First-principles data

compound & symmetry & functional & electron density-of-states effective mass [m_0] & 300 K effective density of conduction-band states NC [cm⁻³] & CB1–CB2 separation [eV] & mh [m_0] & density of states effective mass of holes [m_0] & Nv at 300 K [cm⁻³] \\
\hline
C17H18N2O2 & P-1 & r²SCAN+rVV10 & 2.4 & 9.1e+19 & 0.10 & 14 & 9.5 & 7.4e+20 \\